DFT results

intermetallic IrPtCu2Al8 (P422, No. 89) was studied in PET-MAD-S 1.6 (machine-learned potential), where its volume of the conventional unit cell (Z = 1) equals 183.0 Å³ and its volume per atom equals 15.25 Å³.
indium(III) nitride (InN) was studied in r2SCAN+rVV10, where its cell volume V (Z = 2) equals 62.09 Å³ and its volume per atom equals 15.52 Å³.
C15 MgZn2 (Fd-3m) was studied in GGA-PBEsol, where its unit cell volume equals 382.6 Å³ and its number of atoms in the cell equals 24.
Within LDA, Ba2CuO2ClBr (Fmm2, No. 42) is found to have a cell volume V (28 atoms) of 546.8 Å³ and a volume per atom of 19.53 Å³.
Within PET-OMat-S (machine-learned potential), intermetallic ZrNbAl4 (F-43m, No. 216) is found to have a cell volume of 404.6 Å³ and a number of atoms in the cell of 24.
Rb2NiV2O7 (rubidium nickel vanadium oxide) (P2_12_12, No. 18) was studied in PBE+U, where its unit-cell volume equals 447.8 Å³, its number of formula units Z equals 2 and its volume per atom equals 18.66 Å³.
NbSi2N4 (P6_3/mmc, No. 194) was studied in r²SCAN, where its cell volume equals 151.3 Å³ and its number of formula units Z equals 2.
Within r2SCAN+rVV10, Mn3CP (Cmcm) is found to have a unit cell volume (Z = 4) of 217.0 Å³.
Al3N2P (P3m1, No. 156) was studied in GGA-PBE, where its cell volume equals 80.70 Å³ and its number of formula units Z equals 1.
intermetallic Y5ScRh6 (Cmmm, No. 65) was studied in r²SCAN, where its unit cell volume (24 atoms) equals 464.9 Å³ and its volume per atom equals 19.37 Å³.
Within HSE12+SOC, intermetallic CdAl2 (Fm-3m, No. 225) is found to have a volume of the unit cell of 254.0 Å³ and a number of atoms in the cell of 12.
Within r²SCAN, intermetallic NiCu (Pm-3m, No. 221) is found to have a volume of the conventional unit cell of 21.83 Å³ and a number of atoms in the cell of 2.
Within r²SCAN, Sc2GaN3 (scandium gallium nitride) (Cmc2_1, No. 36) is found to have a cell volume V (24 atoms) of 303.6 Å³.
Within AM05, HfZrN2 (hafnium zirconium nitride) (P3m1, No. 156) is found to have a unit cell volume of 138.3 Å³, a number of atoms in the cell of 12 and a volume per atom of 11.53 Å³.
Within r²SCAN, intermetallic TaNb3Pt8 (Immm, No. 71) is found to have a volume of the unit cell (24 atoms) of 389.2 Å³.
Within r²SCAN, CaNiGe (I41md) is found to have a conventional cell volume (Z = 4) of 235.8 Å³ and a volume per atom of 19.65 Å³.